DFT results

With r2SCAN, we obtain for CuScS2 in P3m1 a rms displacement at 298 K (Cu, c) of 0.097 Å, a rms displacement at 298 K (Cu, perpendicular to c) of 0.118 Å, a rms displacement at 298 K (Sc, c) of 0.095 Å, a rms displacement at 298 K (Sc, perpendicular to c) of 0.084 Å, a rms displacement at 298 K (S, c) of 0.081 Å and a rms displacement at 298 K (S, perpendicular to c) of 0.084 Å.
With the Boltzmann equation for a metal (r²SCAN, scaled by Ziman's formula, with PBEsol's spin-orbit correction), we obtain for CaTa2Ru3 in P-3m1 (spin-orbit: if heavy) a phonon-limited resistivity at 77 K by Ziman's formula in r2SCAN, with any correction for spin-orbit coupling of 2.03 μΩ cm.
Calculations on a-(ZrO2)0.757(Lu2O3)0.107(La2O3)0.077(HfO2)0.059 with r2SCAN (remark: a learned potential made the glass) yield a static dielectric constant of 21.617.
With r2SCAN, we obtain for Ag5Ga2Sn in Immm a reflectance (450 nm) of 76 %, a reflectance (550 nm) of 77 %, a reflectance (633 nm) of 78 % and a reflectance (650 nm) of 78 %.
With r²SCAN+U, we obtain for CuMgPdF6 in P42nm an energy above hull of 33 meV/atom and a density of 4.74 g/cm³.
Calculations on KRhO2 in R-3m with r2SCAN yield an energy of formation of -1.31 eV/atom.
With r2SCAN, we obtain for ordered Sc0.5Al0.5N in Pmc21 a band gap's slope at 300 K (by thermal expansion) of -0.02 meV/K, a band gap's zero point shift (by thermal expansion) of -13 meV and a band gap's shift at 300 K (by thermal expansion) of -15 meV.
Calculations on Y3Cu2Zn9 in Immm with r2SCAN yield an interband ε2 (0.5 eV) of 85, an interband ε2 (0.75 eV) of 61, an interband ε2 (1 eV) of 47, an interband ε2 (1.25 eV) of 36, an interband ε2 (1.5 eV) of 27 and an interband ε2 (2 eV) of 17.
Calculations on Mg2Rh3Ge in P-3m1 with r2SCAN yield an elastic constant (C11) of 283 GPa, an elastic constant (C12) of 112 GPa, an elastic constant (C13) of 102 GPa, an elastic constant (C33) of 288 GPa, an elastic constant (C44) of 86.9 GPa and an elastic constant (C14) of -2.6 GPa.
Calculations on Cd4La3CePd8 in R-3m with PET-OMat-S (machine-learned potential) (remark: without LO-TO splitting) yield a top optical phonon of 173 cm-1.
Calculations on interstitial H in Na2CuH3 in Cmce with HSE06 yield a transition level above valence band (+1/0) of 1.58 eV, a transition level below conduction band (+1/0) of 2.07 eV, a transition level above valence band (0/-1) of 1.73 eV and a transition level below conduction band (0/-1) of 1.92 eV.
Calculations on ordered In0.5Ga0.5P in P3m1 (-1.5% uniaxial strain along [1-100]) with LDA yield a theoretical smallest direct gap of 0.597 eV. As measured, unstrained In0.5Ga0.5P (alloy, F-43m) has a band gap of 1.9 eV (298 K, direct, disordered, lattice-matched to GaAs, spectroscopic ellipsometry).
Calculations on CsCuFe2Cl8 in C2/m with r²SCAN+U+rVV10 yield a mean electron mass of 9.00 m_e.
With PBEsol, we obtain for Mg2SiGeN4 in Pc a longitudinal speed of sound in a polycrystal of 8.738 km/s, a transverse speed of sound in a polycrystal of 4.947 km/s and an elastic Debye temperature of 731.9 K.
Calculations on Sr16Y7Bi8SnO48 in P-1 with r²SCANh yield a density of 6.48 g/cm³ and an energy above competing phases of 20 meV/atom.
Calculations on the (210) surface of orthorhombic MgSiN2 in Pna21 with r²SCAN+rVV10 (remark: may be polar) yield a surface energy of 2.52 J/m2.
Calculations on ordered Hg0.25Cd0.75Te in P-4m2 with HSE06+SOC yield a undoped carriers of each sign (600 K) of 2.6e+15 per cm³ and a undoped carriers of each sign (900 K) of 7.7e+16 per cm³.
With EAM (force field), we obtain for FePtPdCo in I-4m2 a lowest optical phonon at the zone centre (negative if imaginary) of 111.4 cm⁻¹.
With HSE06, we obtain for LaPt4Zn6 in P-6m2 a density of states within about 0.4 eV of the Fermi level of 0.305 states/eV per atom.
Calculations on MnAgF6 in R-3 (on the lattice of ReAgF6) with r2SCAN yield a net moment of 0.50 μB/atom.
With HSE06 with r²SCAN's spin-orbit shift, we obtain for WSe2 on GaS a theoretical lower sheet's gap of 3.30 eV and a theoretical upper sheet's gap of 1.72 eV.
With the RPA on formation and cohesion (on r²SCAN's orbitals), we obtain for Pb2HfZrO6 in R3 (remark: from hcp Zr) a formation energy by the RPA of -2.72 eV per atom.
Calculations on IrPd2Pt in P4mm with r2SCAN yield a net moment of 0.21 μB/atom.
With HSE06, we obtain for TaMoAuPt in Pmmm a transverse speed of sound in a polycrystal of 2.457 km/s and an elastic Debye temperature of 325.2 K.